{"formula": "ferroelectric LiNbO3", "sg": "R3c", "xc": "r2SCAN+D4", "unit cell volume (hexagonal axes) [Å³]": 314.7, "number of formula units Z": 6}
{"formula": "pyrite iron disulphide", "sg": "#205", "xc": "PET-OMat-S (machine-learned potential)", "volume of the unit cell (12 atoms) [Å³]": 156.4}
{"formula": "CuFe7Zr8F48", "sg": "C2/m", "xc": "r2SCAN+U", "unit cell volume [Å³]": 2065, "number of formula units Z": 2}
{"formula": "V3W5", "sg": "#229", "xc": "rMS-RPBEl", "cell volume V [Å³]": 237.3, "number of atoms in the cell": 16, "volume per atom [Å³]": 14.83}
{"formula": "diamond (carbon)", "xc": "PBE", "volume of the conventional unit cell (8 atoms) [Å³]": 45.53, "volume per atom [Å³]": 5.692}
{"formula": "Al6N5As", "sg": "#146", "xc": "PBEsol", "unit cell volume (hexagonal axes) [Å³]": 432.6, "number of formula units Z": 3}
{"formula": "Sr2ZnPBi", "sg": "#36", "xc": "SevenNet-l3i5 (machine-learned potential)", "unit cell volume [Å³]": 587.5, "number of formula units Z": 4, "volume per atom [Å³]": 29.38}
{"formula": "Zr2Sn", "sg": "P63/mmc", "xc": "r2SCAN", "conventional cell volume (6 atoms) [Å³]": 132.5, "volume per atom [Å³]": 22.09}
{"formula": "Ba2YUO6", "sg": "Fm-3m", "xc": "r2SCAN+U", "cell volume (Z = 4) [Å³]": 669.6, "volume per atom [Å³]": 16.74}
{"formula": "KBe4As2P", "sg": "#12", "xc": "r2SCAN", "cell volume (Z = 2) [Å³]": 267.5, "volume per atom [Å³]": 16.72}
{"formula": "WCo5", "sg": "#65", "xc": "SevenNet-0 (machine-learned potential)", "unit-cell volume (12 atoms) [Å³]": 137.4, "volume per atom [Å³]": 11.45}
{"formula": "Cd2P3Cl", "sg": "#15", "xc": "r2SCAN", "volume of the conventional unit cell [Å³]": 542.9, "number of atoms in the cell": 24, "volume per atom [Å³]": 22.62}